First-principles data

When Mo2WS2Se4 in Cm, monoclinic (-1.2% biaxial strain parallel to (001)) is calculated with HSE06+D3, the longest distance from Se to its first shell of neighbours is 2.521 Å and the strain normal to the (001) plane is 0.842 %.